Calculated properties

With HSE06 with spin–orbit coupling, we obtain for alpha-stannous oxide an intrinsic Seebeck coefficient along the a axis at 300 K of -426 μV K⁻¹, an intrinsic Seebeck coefficient along the a axis at 600 K of -240 μV K⁻¹, an intrinsic Seebeck coefficient along the a axis at 900 K of -181 μV K⁻¹, a Seebeck coefficient along c at zero doping and T = 300 K of -96 μV K⁻¹, a Seebeck coefficient along c at zero doping and T = 600 K of -41 μV K⁻¹ and a Seebeck coefficient along c at zero doping and T = 900 K of -25 μV K⁻¹.
With r2SCAN meta-GGA, we obtain for Na4Ca2TiP4 (Cc) a calculated minimum direct band gap of 1.91 eV.
Calculations on amorphous In47Ga30Sn23 oxide with r2SCAN+rVV10 (remark: a learned potential made the glass; this method failed its lab check; its conductivities tend to be low) yield a harmonic (Allen-Feldman) thermal conductivity at 600 K of 0.916 W/m·K.
With r2SCAN meta-GGA, we obtain for Sr3Au2Sn7 (P2/m, monoclinic) a volume of 28.1 Å^3/atom.
With r2SCAN meta-GGA, we obtain for Na6Mo10O33 (P-1, triclinic) a ΔHf of -2.14 eV/atom.
With r2SCAN+U, we obtain for MgV2O5 (Cmcm, orthorhombic) (at 600 K) a median mean free path of heat carriers of 8.0 nm, a median group velocity of heat-carrying phonons of 3.5 km/s and a median phonon lifetime (heat-carrying modes) of 2.3 ps.
With r2SCAN+rVV10, we obtain for GeBi2Te4 (R-3m, rhombohedral) (+2% biaxial strain in the (10-10) plane, other dimensions held) an avg. NN distance rNN of 3.032 angstrom, a minimum distance from Ge to its nearest neighbors of 3.007 angstrom and a distance from germanium to the furthest atom in its first coordination sphere of 3.027 angstrom.
With r2SCAN meta-GGA, we obtain for U6Ni (I4/mcm) an optical reflectivity R at 450 nm of 65 %, an optical reflectivity R at 550 nm of 67 %, an optical reflectivity R at 633 nm of 70 % and an optical reflectivity R at 650 nm of 70 %.